Computed values

Mo2O3 (P4/mbm) by r2SCAN meta-GGA → net magnetic moment 0.00 μB per formula unit
CuB6AsSe (#53) by r2SCAN meta-GGA → net moment per formula unit 0.00 μB